First-principles data

formula	space group	functional	vibrational free energy F_vib at T = 50 K [meV atom⁻¹]	vibrational free energy F_vib at T = 100 K [meV atom⁻¹]	vibrational free energy F_vib at T = 200 K [meV atom⁻¹]	vibrational free energy F_vib at T = 298 K [meV atom⁻¹]	vibrational free energy F_vib at T = 600 K [meV atom⁻¹]	vibrational free energy F_vib at T = 1000 K [meV atom⁻¹]
Mg5Te4Se	P3m1	r2SCAN+rVV10	29	24	1	-33	-178	-431
K3Tl3SnO8	R-3m	r²SCAN	48	45	30	7	-103	-307
calcite-type cobalt(II) carbonate	-	r2SCAN+U	106	105	99	87	19	-119
BiNiIrO6	P42nm	r2SCAN+U	67	65	57	40	-45	-214
Cr(SeO3)F	P-1	r2SCAN+U	69	68	59	43	-41	-208
AgSnTeO6	C2/c	r²SCAN	68	67	57	40	-46	-216
W3Mo	Immm	r²SCAN	32	29	13	-14	-141	-369
CuSe2Br	P21/c	r2SCAN+rVV10	23	17	-9	-46	-203	-472
CuWO4 (copper(II) tungstate)	P-1	r²SCAN	71	69	59	42	-46	-217
RbC2O2	C2/m	r²SCAN	102	99	84	64	-31	-204
RbK2TlI4	P2/m	r2SCAN+rVV10	9	-3	-43	-95	-301	-634
antiferroelectric lead magnesium tungstate	-	r²SCAN	56	53	38	16	-91	-290
Mg6CrS8	Fm-3m	r²SCAN	40	38	25	1	-111	-320
CrB-type VB	Cmcm	r²SCAN	89	89	85	76	18	-113
Ti2CdC MAX phase	-	r²SCAN	56	54	42	21	-80	-271
BaRuSbO6	P312	r²SCAN	67	64	54	36	-54	-229
Ca2YW2O8(AsO4)	I41/a	r²SCAN	72	70	61	45	-41	-209
α-gallium orthophosphate	P3121	r²SCAN	94	92	84	69	-5	-155
MnHfSnO6	P42nm	r2SCAN+U	72	70	63	49	-31	-190
AlSb (aluminum antimonide)	-	r2SCAN+rVV10	36	32	14	-15	-144	-375
BiInTe2	R3m	r2SCAN+rVV10	11	0.0	-37	-87	-284	-606
kawazulite (Bi2Te2Se)	-	r2SCAN+rVV10	15	6	-27	-72	-254	-556
Co3S4	Fd-3m	r²SCAN	51	50	40	22	-73	-257
inverse spinel nickel indium sulfide	Imma	r²SCAN	37	33	17	-10	-133	-356